DFT results

## Ga3NAs2 (I-4m2), +1% isotropic strain within the (001) plane
r2SCAN0 results
calculated smallest direct gap: 1.163 eV

## Cr2MnK2Se6 (C2/m)
HSE results
calculated band gap: 0.53 eV

## MnNiPd6 (P4/mmm)
r²SCAN results
mean Bader charge (Mn): 0.97 e
mean Bader charge (Ni): 0.37 e
mean Bader charge (Pd): -0.22 e

## LiCrGe2O6 (C2/c), (001) surface, 10.2 Å film
GGA-PBEsol results
surface ionization energy: 5.55 eV

## C6H9NO6 (Cc)
r2SCAN+rVV10 results
energy above hull: 154 meV/atom
cohesive energy: 4.72 eV/atom
density: 1.75 g/cm³

## YLaO2Te(100) slab (I4mm), slab thickness = 4.0 Å
TASK results
surface ionization energy: 3.73 eV

## 1L PdSe2 on a W(100) electrode
r2SCAN+rVV10 with HSE06 band edges results
remark: the sheet didn't stay whole; this method failed a lab check: a barrier's change between two contacts, against spectra
electron barrier: 0.943 eV
hole barrier: 1.30 eV

## In2Ba3As4 (C2/c)
r2SCAN and r2SCAN+rVV10 results
electronic permittivity: 9.40
ionic permittivity: 9.27
refractive index: 3.07
birefringence: 0.239
reflectance below the gap: 0.258
electronic polarisability: 50.7 Å³ per formula unit